{"compound": "SrLu2O4", "space_group": "Cmcm", "method": "r²SCAN", "lowest optical-branch frequency at the BZ center (negative for an imaginary mode) [cm^-1]": 45.46, "average lattice thermal conductivity at 300 K [W m⁻¹ K⁻¹]": 8.996, "mean κ_lat of the monoisotopic crystal at T = 300 K [W m⁻¹ K⁻¹]": 9.016}
{"compound": "Mg₂BiN", "space_group": "R3̄m, no. 166", "method": "GGA-PBEsol", "lowest optical-branch frequency at the BZ center (negative for an imaginary mode) [cm^-1]": 44.88}